Calculated properties

- Bi5FO7 (space group P-1): DFT-HSE06 theoretical layer band gap 3.91 eV
- GdYBr6 (space group C2): DFT-HSE06 theoretical layer band gap 5.17 eV
- HgMn3Cl8 (space group R-3m): DFT-HSE06 theoretical layer band gap 3.44 eV
- BN (space group P6_3/mmc): r2SCAN+rVV10 theoretical layer band gap 5.20 eV, theoretical layer least direct gap 5.36 eV
- C8H4KNO2 (space group P2_1/c): r2SCAN+rVV10 theoretical layer band gap 3.06 eV, theoretical layer least direct gap 3.07 eV
- TaTe2 (space group R3m): DFT-HSE06 theoretical layer band gap 0.57 eV
- Yb2Cu3(TeO3)4Cl4 (space group P-1): DFT-HSE06 theoretical layer band gap 3.44 eV
- ClSbTe (space group P3m1): r2SCAN+rVV10 theoretical layer band gap 1.86 eV, theoretical layer least direct gap 2.27 eV